Simulation summary

* ZnMg3O4 [Pm-3m, no. 221]: a fit to the RPA's screening (on r2SCAN's bands) screening parameter μ 1.46 Å⁻¹
* a-As16P5Se79 (at.%): r2SCAN+rVV10 (remark: a learned potential made the glass; this method failed its lab check; its conductivities tend to be low) vibrational thermal conductivity at 600 K in the Allen–Feldman model 0.136 W/(m K)
* PbPdLa [P-62m, no. 189]: PBEsol + SOC resistivity ρ at 300 K 51.0 micro-ohm cm
* AlGa3Ca2 [Cm, no. 8]: r2SCAN shear modulus G 37.9 GPa, Young's modulus E 92.7 GPa, Poisson's ratio (μ) 0.22, D_calc 4.11 g/cm³, inverse volume compressibility 55.9 GPa, universal elastic anisotropy index 0.28
* SnPb3STe3 [R3m, no. 160], ε_[0001] = +2%, uniaxial: HSE06 lowest optical phonon frequency at Γ (imaginary shown as negative) 29.22 cm-1
* MoMgF6 [C2/m, no. 12]: r2SCAN+U+rVV10 formation energy relative to the convex hull 59 meV/atom, D_calc 3.90 g/cm³
* Ga5Ho3O12 garnet: r2SCAN elastic constant C11 296 GPa, elastic constant C12 124 GPa, elastic constant C44 96.6 GPa
* ZnPb3STe2Se [Pm, no. 6]: r2SCAN+rVV10+SOC formation energy from the elements -0.44 eV atom⁻¹
* BiSrBa [P4/nmm, no. 129]: r2SCAN+rVV10 bulk modulus 27 GPa
* rock-salt BaS [Fm-3m]: r2SCAN+rVV10 (remark: of the electrons alone, at long wavelengths) refractive index (RI) 2.10, birefringence 0.000 [measured: refractive index 2.155 (at 589 nm, 298 K)]
* Mo2InBi3O12 [C2/c, no. 15], indium-on-bismuth antisite defect, site multiplicity 4, Wyckoff letter e, coordinates 0 0.16 0.25: r2SCAN with HSE06 band edges transition level (3+/4+) below E_c 3.56 eV, acceptor level (1-/0) above E_v 3.08 eV, acceptor level (1-/0) below E_c 0.87 eV, double acceptor level (2-/1-) above E_v 3.32 eV, double acceptor level (2-/1-) below E_c 0.64 eV
* Al7P2As2Sb3 [R3m, no. 160]: HSE06 computed lowest direct band-gap energy E_dir 1.145 eV, hole conductivity effective mass (directional harmonic mean) 0.297 m_e
* TlNaF4 [P4/mmm, no. 123]: r2SCAN electron eff. mass (ab plane) 0.45 m_e, electron m* (∥ c) 0.66 m_e
* ZnY2O4 [C2/m, no. 12], magnesium dopant on an yttrium site, 4i, frac. coords. 0.11 0 0.45, growth conditions minimizing the defect's E_form: r2SCAN with HSE06 band edges E_f(q = +1, E_F = E_VBM) 0.90 eV, E_f(q = 0, E_F = E_VBM) 1.81 eV, E_f(q = -1, E_F = E_VBM) 3.00 eV
* LuLaRb2Te4 [P2/m, no. 10]: vdW-DF-cx V/N 37.5 Å³/atom
* Si-III, (110) in-plane biaxial strain of +1.5%, no out-of-plane cell relaxation: r2SCAN total energy per atom referenced to zero strain 5.812 meV/atom, average in-plane stress (tensile positive) 3.311 GPa
* In4NAs3 [Amm2], on the lattice of In4NP3: PBEsol N(E) within ~0.2 eV of E_F 0.158 states/eV per atom
* Bi2GeO5 [Cm, no. 8]: r2SCAN elastic constant C46 1.4 GPa
* RuLaBa2O6 [P-1, no. 2], at 8 GPa: HSE06 (remark: not the ground state) lowest optical phonon frequency at Γ (imaginary shown as negative) 58.52 cm-1
* Ti2Rh4NiPd [Cmmm]: PET-OMat-S (machine-learned potential) Hill-averaged shear modulus G_H 104.7 GPa, Young's modulus (Voigt–Reuss–Hill average) 269.4 GPa, Poisson's ratio ν_H in the Hill approximation 0.286, isotropic aggregate V_P 5.917 km s⁻¹, transverse elastic wave velocity in the polycrystal 3.239 km s⁻¹, Debye characteristic temperature from elastic data 446.3 K
* Y2CuAuO4 [P-6m2]: r2SCAN formation energy relative to the convex hull 95 meV/atom, cohesive energy 5.88 eV atom⁻¹, D_calc 6.56 g/cm³, formation enthalpy with spin-orbit coupling -2.514 eV atom⁻¹
* tetragonal PtS, nickel dopant on a platinum site, Δμ at the growth limit of lowest defect ΔH_f: r2SCAN with HSE06 band edges (remark: further charges may be stable) E_f(q = 0, E_F = E_VBM) 0.16 eV
* Ga4Ti2Dy [I4/mmm, no. 139]: r2SCAN shear modulus G 62.0 GPa, Young's modulus E 155 GPa, Poisson's ratio (μ) 0.25, D_calc 7.24 g/cm³, inverse volume compressibility 102 GPa, universal elastic anisotropy index 0.44
* Pt2La5N2 [Ima2, no. 46]: r2SCAN+rVV10 5d-projected local density of states at the Fermi level per eV per lanthanum atom 0.74, 4f-projected local density of states at the Fermi level per eV per lanthanum atom 0.062, 5d-projected local density of states at the Fermi level per eV per platinum atom 0.14, 2p-projected local density of states at the Fermi level per eV per nitrogen atom 0.083
* Mg3CaO4 [Cmmm, no. 65]: PBEsol bulk modulus 145 GPa
* C15 Au2Na: PBEsol + SOC temperature coefficient of resistivity at room temperature 0.34 % per K, 77 K resistivity 2.0 micro-ohm cm, ρ_wire (8 nm, 300 K, best of three axes) 32 micro-ohm cm, electronic mean free path λ at room temperature weighted by contribution to the current 18 nm, τ_Drude (300 K) 18 fs, carrier thermal conductivity at room temperature according to the Wiedemann–Franz law 80 W/(m K)
* CoSbAsO6 [P-31c, no. 163]: r2SCAN+U number of electrons in occupied 4s states per As atom 0.7, occupied As 4s band centre relative to the VBM -9.84 eV, number of electrons in occupied 4p states per As atom 1.1, occupied As 4p band centre relative to the VBM -5.73 eV, number of electrons in occupied 2p states per O atom 5.0, occupied O 2p band centre relative to the VBM -3.02 eV
* ScZn2LiS4 [P-3m1, no. 164]: r2SCAN net magnetization 0.00 μ_B/atom
* a-Ge19Te26Se55 (at.%): r2SCAN+rVV10 (remark: a learned potential made the glass) harmonic lattice specific heat C_V at 500 K 0.271 J/g·K, harmonic lattice specific heat C_V at 600 K 0.272 J/g·K
* film of Pnma PdSi(111) on R-3m AgInO2(01-12): r2SCAN+rVV10 with HSE06 band edges (remark: this method failed a lab check: a barrier's change between two metals on one substrate) E_c − E_F at the interface -0.18 eV, E_F − E_v at the interface 1.80 eV
* Rb4As2Se5 [Cm, no. 8]: HSE06 computed bandgap 2.52 eV
* tetragonal TiZn2O4, aluminum dopant on a zinc site, 4a site at (0, 0.24, 0): r2SCAN with HSE06 band edges (remark: further charges may be stable) number of unpaired spins in charge state +1 0.00, number of unpaired spins in charge state 0 1